{"compound": "NaBiS₂", "space_group": "#166", "method": "MACE-MPA-0 (machine-learned potential)", "unit cell volume (hexagonal axes, 12 atoms) [Å³]": 293.9}
{"compound": "RbSc₃In₃(NO₂)F₂₀", "space_group": "#2", "method": "r²SCAN", "cell volume [Å³]": 459.9, "number of atoms in the cell": 30}
{"compound": "BaPdAs", "space_group": "#187", "method": "DFT-LDA", "unit-cell volume (Z = 1) [Å³]": 74.08}
{"compound": "AgCuAl2Te4", "space_group": "I-42m", "method": "HSE", "unit cell volume (16 atoms) [Å³]": 465.6}
{"compound": "Hf2S", "space_group": "P63/mmc", "method": "r²SCAN", "cell volume V (6 atoms) [Å³]": 115.9, "volume per atom [Å³]": 19.32}
{"compound": "NiSO4", "space_group": "Cmcm", "method": "vdW-DF2", "unit cell volume (24 atoms) [Å³]": 276.5}
{"compound": "Rb2PoO3", "space_group": "P21/c", "method": "r²SCAN", "unit cell volume (Z = 4) [Å³]": 527.0}
{"compound": "Cr₂Mo₃O₁₂", "space_group": "#15", "method": "r2SCAN+U", "volume of the conventional unit cell [Å³]": 1134, "number of atoms in the cell": 68}
{"compound": "MgCdCu₄Si₂Se₈", "space_group": "#6", "method": "GGA-PBEsol", "unit cell volume [Å³]": 349.1, "number of formula units Z": 1, "volume per atom [Å³]": 21.82}
{"compound": "Cu₃Sn", "space_group": "#194", "method": "r²SCAN", "volume of the conventional unit cell [Å³]": 112.4, "number of atoms in the cell": 8}
{"compound": "Bi2GaO5", "space_group": "Cmc21", "method": "r2SCAN+rVV10", "volume of the unit cell (32 atoms) [Å³]": 444.5}
{"compound": "ScZrF6", "space_group": "Fm-3m", "method": "GGA-PBEsol", "unit cell volume [Å³]": 555.0, "number of formula units Z": 4}
{"compound": "CsCuSe", "space_group": "#63", "method": "DFT-LDA", "volume of the unit cell [Å³]": 403.2, "number of formula units Z": 4, "volume per atom [Å³]": 33.60}
{"compound": "In₃PAs₂", "space_group": "#156", "method": "AM05", "unit-cell volume [Å³]": 167.3, "number of atoms in the cell": 6}
{"compound": "VO(H2PO2)2·H2O", "space_group": "C2/c", "method": "r2SCAN+U+rVV10", "unit-cell volume [Å³]": 594.6, "number of formula units Z": 4, "volume per atom [Å³]": 9.910}
{"compound": "BeAg₂SnTe₄", "space_group": "#82", "method": "SOGGA", "volume of the unit cell [Å³]": 462.9, "number of atoms in the cell": 16}
{"compound": "LaMoO₃", "space_group": "#62", "method": "r2SCAN+U+rVV10", "volume of the conventional unit cell [Å³]": 266.8, "number of atoms in the cell": 20, "volume per atom [Å³]": 13.34}
{"compound": "Fe2Ge3", "space_group": "P-4c2", "method": "revPBE", "unit-cell volume (20 atoms) [Å³]": 281.6}
{"compound": "LaZrTaO₆", "space_group": "#149", "method": "PET-OMat-S (machine-learned potential)", "unit cell volume [Å³]": 131.9, "number of atoms in the cell": 9, "volume per atom [Å³]": 14.66}
{"compound": "NbSiC2", "space_group": "P3m1", "method": "SevenNet-0 (machine-learned potential)", "conventional cell volume [Å³]": 98.52, "number of formula units Z": 2, "volume per atom [Å³]": 12.32}
{"compound": "Sr₆Mn₃RuO₁₄", "space_group": "#38", "method": "r2SCAN+U", "unit-cell volume [Å³]": 601.9, "number of formula units Z": 2}
{"compound": "TiCoGe", "space_group": "#62", "method": "r²SCAN", "conventional cell volume (12 atoms) [Å³]": 162.9}
{"compound": "Na2O2", "space_group": "P-62m", "method": "r2SCAN+D3", "unit cell volume [Å³]": 142.4, "number of formula units Z": 3, "volume per atom [Å³]": 11.87}
{"compound": "ordered MgSe₀.₆Te₀.₄", "space_group": "#44", "method": "GGA-PBEsol", "unit-cell volume [Å³]": 576.2, "number of atoms in the cell": 20}
{"compound": "Mg₂ZrS₃O", "space_group": "#8", "method": "HSE", "unit cell volume [Å³]": 298.6, "number of formula units Z": 2}
{"compound": "TiWGe₂Si₂", "space_group": "#5", "method": "MACE-MPA-0 (machine-learned potential)", "volume of the conventional unit cell (12 atoms) [Å³]": 175.1}
{"compound": "MgSnS₂", "space_group": "#129", "method": "GGA-PBEsol", "volume of the conventional unit cell (16 atoms) [Å³]": 341.0}
{"compound": "ordered MgYCuAs₀.₅P₁.₅", "space_group": "#8", "method": "HSE", "unit cell volume (20 atoms) [Å³]": 387.7}
{"compound": "Hf₄InGe", "space_group": "#65", "method": "GAM", "cell volume V [Å³]": 250.6, "number of formula units Z": 2}
{"compound": "Ga₂SnPbSe₂", "space_group": "#160", "method": "r2SCAN+rVV10", "remark": "doubtful: the cells may differ in a second way, such as a distortion that only some of them made, so their differences needn't come from the stated change", "unit cell volume (hexagonal axes) [Å³]": 468.6, "number of atoms in the cell": 18}
{"compound": "KZnBi", "space_group": "P4/nmm", "method": "GGA-PBEsol", "cell volume V (Z = 2) [Å³]": 178.0}
{"compound": "SnGe₂S₃Se₃", "space_group": "#157", "method": "DFT-LDA", "volume of the unit cell (Z = 1) [Å³]": 190.6}